First-principles data

| Compound | Space group | Case | Method | Result |
|---|---|---|---|---|
| YCo3NiSn6 | Cm | - | r²SCAN | mean Co–neighbor distance (8 nearest neighbors) 2.618 Å; mean Ni–neighbor distance (8 nearest neighbors) 2.633 Å |
| AlCr$_7$O$_{12}$ | P3 | - | derived from the RPA on the spins' coupling (on r2SCAN+U's orbitals) | energy gain of the best antiparallel spin arrangement over parallel alignment in the random phase approximation 102 meV per magnetic atom |
| Sb4O4(SO4)(OH)2 | Pca21 | - | r²SCAN | H 1s orbital occupancy per atom 0.3; band center ε_1s − E$_{VBM}$ of occupied H states -6.26 eV; S 3p orbital occupancy per atom 1.2; band center ε_3p − E$_{VBM}$ of occupied S states -6.62 eV |
| TaMn$_2$Pd$_9$ (1 0 0) | P4/mmm | - | r²SCAN | surface energy per unit area 1.9 J/m^2 |
| Mg$_2$HgZnSe$_4$ | I$\bar{4}$2m | - | HSE06 | cell parameter a 5.965 Å; unit-cell edge length c 11.79 Å; D$_{calc}$ 4.992 g/cm³; mean NN distance 2.525 Å |
| MnRhCl$_6$ | C2 | isolated sheet, number of layers: 1 | MS-PBEl | magnetization M 0.5 μ_B/atom |
| Sc3MgAg | Cmcm | - | r²SCAN | ρλ product along the least favorable axis 28.2 ×10⁻¹⁶ Ω m²; transport spin polarization P$_t$ -42 % |
| Pd$_3$TiSe$_4$ | P$\bar{4}$3m | - | r2SCAN+rVV10 | Pd 4d orbital occupancy per atom 9.0; mean energy of the filled palladium 4d states measured from the Fermi level -3.15 eV; Ti 3d orbital occupancy per atom 2.9; mean energy of the filled titanium 3d states measured from the Fermi level -2.29 eV; Se 4p orbital occupancy per atom 4.4; mean energy of the filled selenium 4p states measured from the Fermi level -3.72 eV |